Calculated properties

crystal; symmetry; method; result; measured
In2CuAsTe2; I-4m2; r²SCAN+rVV10; "mean α_L (100 K) 4.2 ×10⁻⁶ K⁻¹; mean α_L (200 K) 6.6 ×10⁻⁶ K⁻¹; mean α_L (300 K) 7.2 ×10⁻⁶ K⁻¹; mean α_L (400 K) 7.4 ×10⁻⁶ K⁻¹; mean α_L (500 K) 7.5 ×10⁻⁶ K⁻¹; mean α_L (700 K) 7.6 ×10⁻⁶ K⁻¹"; -
Al3Fe2Si; Fd-3m; r2SCAN; "mean α_L (100 K) 4.7 ×10⁻⁶ K⁻¹; mean α_L (200 K) 9.5 ×10⁻⁶ K⁻¹; mean α_L (300 K) 11.1 ×10⁻⁶ K⁻¹; mean α_L (400 K) 11.7 ×10⁻⁶ K⁻¹; mean α_L (500 K) 12.0 ×10⁻⁶ K⁻¹; mean α_L (700 K) 12.2 ×10⁻⁶ K⁻¹"; -
hcp Ag; P63/mmc; r2SCAN; "mean α_L (100 K) 17.0 ×10⁻⁶ K⁻¹; mean α_L (200 K) 19.7 ×10⁻⁶ K⁻¹; mean α_L (300 K) 20.0 ×10⁻⁶ K⁻¹; mean α_L (400 K) 20.0 ×10⁻⁶ K⁻¹; mean α_L (500 K) 21.0 ×10⁻⁶ K⁻¹; mean α_L (700 K) 21.0 ×10⁻⁶ K⁻¹"; Ag (Fm-3m): linear thermal expansion coefficient 19 10⁻⁶/K (>99% pure)
AgSrAs; P63/mmc; r2SCAN; "mean α_L (100 K) 12.7 ×10⁻⁶ K⁻¹; mean α_L (200 K) 15.1 ×10⁻⁶ K⁻¹; mean α_L (300 K) 15.6 ×10⁻⁶ K⁻¹; mean α_L (400 K) 15.8 ×10⁻⁶ K⁻¹; mean α_L (500 K) 15.9 ×10⁻⁶ K⁻¹; mean α_L (700 K) 16.0 ×10⁻⁶ K⁻¹"; -
Sn7GeO16; Immm; r2SCAN; "mean α_L (100 K) 0.9 ×10⁻⁶ K⁻¹; mean α_L (200 K) 2.6 ×10⁻⁶ K⁻¹; mean α_L (300 K) 3.9 ×10⁻⁶ K⁻¹; mean α_L (400 K) 4.7 ×10⁻⁶ K⁻¹; mean α_L (500 K) 5.1 ×10⁻⁶ K⁻¹; mean α_L (700 K) 5.6 ×10⁻⁶ K⁻¹"; -
NbCoO4; C2/m; r²SCAN+U; mean α_L (1300 K) 5.0 ×10⁻⁶ K⁻¹; -
high-pressure clinoenstatite (MgSiO3); C2/c; r2SCAN; "mean α_L (1000 K) 12.2 ×10⁻⁶ K⁻¹; mean α_L (1300 K) 12.4 ×10⁻⁶ K⁻¹"; -
kyawthuite (BiSbO4); -; r2SCAN; mean α_L (1000 K) 10.5 ×10⁻⁶ K⁻¹; -
L12 Pd3Fe; -; r2SCAN; "mean α_L (1000 K) 13.8 ×10⁻⁶ K⁻¹; mean α_L (1300 K) 13.8 ×10⁻⁶ K⁻¹"; -
spinel Rh2CoS4; -; r2SCAN; "mean α_L (100 K) 2.1 ×10⁻⁶ K⁻¹; mean α_L (200 K) 4.7 ×10⁻⁶ K⁻¹; mean α_L (300 K) 5.7 ×10⁻⁶ K⁻¹; mean α_L (400 K) 6.1 ×10⁻⁶ K⁻¹; mean α_L (500 K) 6.3 ×10⁻⁶ K⁻¹; mean α_L (700 K) 6.5 ×10⁻⁶ K⁻¹"; -
half-Heusler PdMgSb; F-43m; r2SCAN; "mean α_L (1000 K) 14.3 ×10⁻⁶ K⁻¹; mean α_L (1300 K) 14.4 ×10⁻⁶ K⁻¹"; -
monoclinic HfO2; -; r2SCAN; "mean α_L (100 K) 2.2 ×10⁻⁶ K⁻¹; mean α_L (200 K) 4.5 ×10⁻⁶ K⁻¹; mean α_L (300 K) 5.7 ×10⁻⁶ K⁻¹; mean α_L (400 K) 6.4 ×10⁻⁶ K⁻¹; mean α_L (500 K) 6.7 ×10⁻⁶ K⁻¹; mean α_L (700 K) 7.1 ×10⁻⁶ K⁻¹"; linear thermal expansion coefficient 6.1 10⁻⁶/K (monoclinic)
AlGa3P4; I-42m; r2SCAN; "mean α_L (100 K) 1.1 ×10⁻⁶ K⁻¹; mean α_L (200 K) 3.7 ×10⁻⁶ K⁻¹; mean α_L (300 K) 4.9 ×10⁻⁶ K⁻¹; mean α_L (400 K) 5.4 ×10⁻⁶ K⁻¹; mean α_L (500 K) 5.7 ×10⁻⁶ K⁻¹; mean α_L (700 K) 5.9 ×10⁻⁶ K⁻¹"; -